Calculated properties

Cs2TlMoBr6 in Fm-3m, #225 by r2SCAN+U+rVV10 -> formation energy -1.40 eV/atom
silver tetracyanoborate (AgBC4N4) in P-43m, #215 by r2SCAN -> formation energy 0.30 eV/atom